pyrochlore La₂Zr₂O₇, Si on the O site (Si_{O}) (next to 4 La), 1 in 28 / DFT-r2SCAN / change in cell volume per atom 4.370 %